Task: estimate the PBEsol result for Ba2TeSe2S (P1).
Answer: cell volume V 197.2 Å³, number of atoms in the cell 6 and volume per atom 32.87 Å³

Task: estimate the r2SCAN+rVV10 result for monoclinic K2CeSnTe4 (P2/m).
Answer: unit cell volume (8 atoms) 290.3 Å³

Q: What does r2SCAN give for orthorhombic Ba2Mn2SnSb3 (Immm)?
A: The unit cell volume (Z = 2) is 499.0 Å³.

Q: What does rev-vdW-DF2 give for triclinic HfZr2S5Te (P1)?
A: The unit-cell volume (9 atoms) is 217.0 Å³.

Q: What does r2SCAN give for tetragonal K2Au (I4/mcm)?
A: The cell volume is 485.5 Å³ and the number of formula units Z is 4.

Q: What does r2SCAN give for Al35CmN36 (P3m1)?
A: The cell volume V is 763.9 Å³ and the number of atoms in the cell is 72.

Q: What does PBEsol give for monoclinic Ag2HgGeS2Se2 (C2)?
A: The volume of the conventional unit cell is 383.4 Å³, the number of atoms in the cell is 16 and the volume per atom is 23.96 Å³.

Q: What does PBEsol give for tetragonal Ni3Co4Al (P4/mmm)?
A: The cell volume V is 85.32 Å³ and the number of formula units Z is 1.

Q: What does PET-OMAD-S+D3(BJ) (machine-learned potential) give for tetragonal zircon BiVO4?
A: The unit-cell volume (24 atoms) is 335.1 Å³.

Q: What does optB88-vdW give for Al3Sb2Bi (I-4m2)?
A: The volume of the unit cell is 379.7 Å³, the number of atoms in the cell is 12 and the volume per atom is 31.64 Å³.

Task: estimate the r2SCAN result for rhombohedral Mn2Hg2STe3 (R3m) (remark: not the ground state).
Answer: unit cell volume (hexagonal axes) 750.2 Å³ and number of formula units Z 3

Q: What does r2SCAN+rVV10 give for monoclinic Cu2Mg2Hg3CdGa2Te10 (C2)?
A: The unit cell volume (40 atoms) is 1246 Å³.

Task: estimate the PBEsol result for hexagonal Mn6NiBi2 (P-62m).
Answer: cell volume V (Z = 1) 145.7 Å³

Q: What does r2SCAN give for fcc Ag?
A: The unit cell volume (4 atoms) is 69.24 Å³.

Task: estimate the MACE-MPA-0 (machine-learned potential) result for Cd2MgZn3Se6 (P1).
Answer: unit cell volume (Z = 1) 315.6 Å³

Task: estimate the r2SCAN result for rhombohedral AgAlS2 (R3m).
Answer: unit cell volume (hexagonal axes) 221.4 Å³ and number of formula units Z 3

Q: What does MACE-MPA-0 (machine-learned potential) give for monoclinic Co2PtNiSi4 (Pm)?
A: The unit cell volume is 101.6 Å³ and the number of atoms in the cell is 8.

Q: What does r2SCAN give for cubic Cs2SnF6 (Fm-3m)?
A: The unit-cell volume (Z = 4) is 770.8 Å³ and the volume per atom is 21.41 Å³.

Task: estimate the PBEsol result for LaPt2Si (R-3m).
Answer: volume of the unit cell (hexagonal axes, 12 atoms) 238.6 Å³ and volume per atom 19.88 Å³

Task: estimate the GFN1-xTB (tight binding) result for orthorhombic WMoS4 (Amm2) (remark: doubtful: it relaxed to a cell whose proportions differ from the given one's by over 8%).
Answer: unit cell volume 208.4 Å³ and number of atoms in the cell 12

Task: estimate the r2SCAN result for SrCaZr2O6 (P4/mmm).
Answer: cell volume 140.8 Å³ and number of atoms in the cell 10

Q: What does PET-OMat-S (machine-learned potential) give for tetragonal BaTiAu4Al4 (P4mm)?
A: The cell volume V is 206.6 Å³ and the number of formula units Z is 1.

Task: estimate the PET-MAD-S 1.6 (machine-learned potential) result for rhombohedral SnCd3S2Se2 (R3m).
Answer: volume of the unit cell (hexagonal axes, Z = 3) 541.0 Å³

Q: What does r2SCAN give for In2TeSe2 (R3m)?
A: The unit cell volume (hexagonal axes, Z = 3) is 462.6 Å³.

Task: estimate the PBEsol result for rhombohedral SnSi4CGe4 (R3m).
Answer: volume of the unit cell (hexagonal axes, Z = 3) 606.6 Å³

Q: What does PBEsol give for rhombohedral KTmSe2 (R-3m)?
A: The cell volume (hexagonal axes, 12 atoms) is 335.0 Å³ and the volume per atom is 27.92 Å³.

Q: What does PBEsol give for tetragonal TiCo4Ge3 (I4/mmm)?
A: The unit-cell volume (Z = 2) is 190.5 Å³.

Task: estimate the PET-OMat-S (machine-learned potential) result for MnB (Cmcm).
Answer: cell volume (Z = 4) 66.55 Å³

Task: estimate the PBE result for Ta4FeP (P4/mcc).
Answer: volume of the conventional unit cell 189.8 Å³ and number of atoms in the cell 12

Task: estimate the PBE result for Al4PAs3 (Cc).
Answer: unit cell volume (32 atoms) 730.6 Å³

Task: estimate the AM05 result for trigonal Ru2Al3 (P-3m1).
Answer: volume of the conventional unit cell 76.03 Å³ and number of atoms in the cell 5

Q: What does PET-OMAD-S (machine-learned potential) give for cubic CsRb3H4 (Pm-3m)?
A: The conventional cell volume is 219.6 Å³ and the number of formula units Z is 1.